DFT results

We ran r²SCAN on oP10-FeB4 and found that its mean ε2 of the transitions between bands from 800 to 2500 nm is 18.1, its mean absorption of a small sphere in water from 700 to 1350 nm is 8.3 μm² per μm³ and its mean absorption of a small sphere in water from 400 to 700 nm is 7.4 μm² per μm³.